DFT results

trigonal CuIn2 [No. 164] / DFT-PBEsol / unit cell volume (6 atoms): 123.4 Å³ / volume per atom: 20.56 Å³